Simulation summary

r2SCAN+rVV10 gives (NH₄)₂SrFe(CN)₆·2H₂O (C2/c, #15) a S_vib(50 K) of 48 J/(mol K), a S_vib(100 K) of 144 J/(mol K), a S_vib(200 K) of 327 J/(mol K), a S_vib(298 K) of 477 J/(mol K), a S_vib(600 K) of 801 J/(mol K) and a S_vib(1000 K) of 1086 J/(mol K).

r2SCAN meta-GGA predicts that GaPd₂La (Pnma, #62) has a convex hull distance ΔE_hull of 0.0 meV atom⁻¹, an E_coh per atom of 4.64 eV per atom, a D(E_F) of 0.46 per eV per atom, a Sommerfeld constant without mass enhancement of 4.32 mJ/(mol K²) and a crystal density of 8.81 g/cm^3.